DFT results

Formula & Symmetry & System & Method & Frequency below which heat is carried (50%) [cm-1] & Frequency below which heat is carried (90%) [cm-1] \\
\hline
F4V & #14 & calculated at 300 K & r²SCAN+U+rVV10 & 78 & 424 \\
AsCaCuHO5 & #19 & calculated at 300 K & r²SCAN & 62 & 129 \\
Cr4MgSe8 & #216 & calculated at 600 K & r²SCAN & 32 & 84 \\
half-Heusler NiSbSc & - & calculated at 600 K & r²SCAN & 91 & 136 \\
Sr2NBr & R-3m & at 300 K & r²SCAN & 68 & 133 \\
KPrS2 & R-3m & at 600 K & r²SCAN+rVV10 & 65 & 122 \\
CoO4PdZn & #74 & calculated at 300 K & r²SCAN+U & 63 & 173 \\
Ba2Se4Ti & #11 & calculated at 300 K & r²SCAN+rVV10 & 29 & 102 \\
AsInSe & #62 & calculated at 600 K & r²SCAN+rVV10 & 33 & 88 \\
In2Mg2Se5 & #164 & calculated at 300 K & r²SCAN+rVV10 & 46 & 83 \\
LaMg3Sb3 & R-3 & at 300 K & r²SCAN+rVV10 & 34 & 82 \\
Ca2Pd3O8 & R-3m & at 300 K & r²SCAN & 81 & 194 \\
NTi2Zn & #194 & calculated at 600 K & r²SCAN & 108 & 233 \\
Sr2Ca3Sb4 & P21/c & at 300 K & r²SCAN+rVV10 & 32 & 91 \\
Br3CsTi & #12 & calculated at 300 K & r²SCAN+U+rVV10 & 51 & 207 \\
Ag2AsPS4 & #1 & calculated at 300 K & r²SCAN+rVV10 & 25 & 84 \\